## Cs3KPo2O6 in #164
r2SCAN+rVV10 results
mean Cs Bader volume: 35.8 Å³
mean K Bader volume: 18.8 Å³
mean Po Bader volume: 29.0 Å³
mean O Bader volume: 18.8 Å³

## CoBTe3 in #129
r2SCAN+rVV10 results
magnetic moment per atom: 0.0 μB/atom

## KInCl3 in #146
PBEsol results
bulk elastic modulus: 19 GPa

## amorphous B31Si26Al24Ti19 oxide
r2SCAN with HSE06's shift results
remark: a learned potential made the glass
calculated Eg (Tauc): 4.489 eV
refractive index n at λ = 633 nm: 1.652

## SrEuZnTe3 in #63
r2SCAN+rVV10 results
E_VBM − E_VBM(opposite spin): 1.64 eV
opposite-spin conduction band edge above the CBM: 0.21 eV

## Y2CoPt4Ga3 in P-4m2
r²SCAN results
magnetic moment per atom: 0.0 μB/atom

## Li2MnFe(BO3)2 in #9
r2SCAN+U results
shortest B–O bond length: 1.37 Å
shortest Li–O bond length: 1.89 Å
shortest Fe–O bond length: 1.98 Å
shortest Mn–O bond length: 2.06 Å

## SrLa2O4 in #227, (110) facet, outermost layer half a plane of La, subsurface O
r²SCAN results
surface energy: 1.1 J/m²

## H-type La2Si2O7 in #2
r²SCAN results
mean La Bader volume: 18.2 Å³
mean Si Bader volume: 2.8 Å³
mean O Bader volume: 15.3 Å³

## Ca2Rh5GaGe2 in P4/mbm
r²SCAN results
modulus of the gallium nuclear quadrupole coupling e²Qq/h: 17.0 MHz
position of the highest-frequency peak in the gallium NQR spectrum: 8.49 MHz
principal component of the electric field gradient at the germanium site: -1.15 ×10²¹ V/m²
Ge-site field-gradient asymmetry parameter: 0.23
modulus of the germanium nuclear quadrupole coupling e²Qq/h: 5.43 MHz
position of the highest-frequency peak in the germanium NQR spectrum: 0.901 MHz

## Nd3Pd5Sn5 in #12
r²SCAN results
D(EF) with spin-orbit interaction: 0.39 per eV per atom

## Cu2ZnSiSe3S in #8, (110) facet, outermost layer half a plane of Zn, subsurface Se, from the bulk band edges
r²SCAN results
VBM depth below vacuum: 5.0 eV